Q: What does PBEsol+D3 give for cubic MgLiAs (F-43m)?
A: The unit cell volume is 227.5 Å³ and the number of formula units Z is 4.

Q: What does DFT-r2SCAN give for TaRh2 (I41/amd)?
A: The unit cell volume is 357.4 Å³ and the number of formula units Z is 8.

Q: What does DFT-r2SCAN give for WOs3P6Sb2 (Cm)?
A: The unit cell volume (24 atoms) is 397.0 Å³ and the volume per atom is 16.54 Å³.

Q: What does PET-OMat-S (machine-learned potential) give for Ti3FeO6 (Cmc21)?
A: The unit cell volume is 414.6 Å³, the number of atoms in the cell is 40 and the volume per atom is 10.37 Å³.

Q: What does MACE-MPA-0+D3(BJ) (machine-learned potential) give for trigonal Sn2PtS5Se (P3m1)?
A: The unit cell volume is 195.0 Å³ and the number of formula units Z is 1.

Q: What does r²SCAN+rVV10 give for monoclinic Ga2TeF4 (Pc)?
A: The unit cell volume (Z = 10) is 1151 Å³.

Task: estimate the DFT-r2SCAN result for tetragonal CdPb4S5 (I4).
Answer: unit cell volume (Z = 2) 511.0 Å³

Task: estimate the PET-OMat-S+D3(BJ) (machine-learned potential) result for orthorhombic NaTe (Pbam).
Answer: unit cell volume 219.8 Å³ and number of atoms in the cell 8

Q: What does DFT-HSE06 give for AuPO3 (Ima2)?
A: The unit cell volume (Z = 4) is 418.2 Å³ and the volume per atom is 20.91 Å³.

Task: estimate the OFR2 result for cubic IrCr3N (Pm-3m).
Answer: unit cell volume (5 atoms) 55.85 Å³

Task: estimate the DFT-r2SCAN result for monoclinic AlGaIn2P4 (Pm).
Answer: unit cell volume (8 atoms) 184.0 Å³

Task: estimate the HSE12s result for rhombohedral CaSrSbI (R3m).
Answer: unit cell volume (hexagonal axes) 453.3 Å³ and number of atoms in the cell 12